Calculated properties

Zn5Rh2La4 (P2/m) was studied in DFT (r2SCAN), where its La 5d orbital occupancy per atom equals 2.5, its occupied La 5d band center relative to the Fermi level equals -2.02 eV, its La 4f orbital occupancy per atom equals 0.2, its occupied La 4f band center relative to the Fermi level equals -1.69 eV, its Rh 4d orbital occupancy per atom equals 8.4 and its occupied Rh 4d band center relative to the Fermi level equals -2.53 eV.
RhCu2Ba2O6 (C2/m) was studied in r2SCAN+U, where its Ba 5p orbital occupancy per atom equals 5.9, its barycentre of the filled part of the Ba 5p band referenced to the valence band edge Ev equals -11.79 eV, its Cu 3d orbital occupancy per atom equals 9.3, its barycentre of the filled part of the Cu 3d band referenced to the valence band edge Ev equals -3.96 eV, its Rh 4d orbital occupancy per atom equals 6.9 and its barycentre of the filled part of the Rh 4d band referenced to the valence band edge Ev equals -3.69 eV.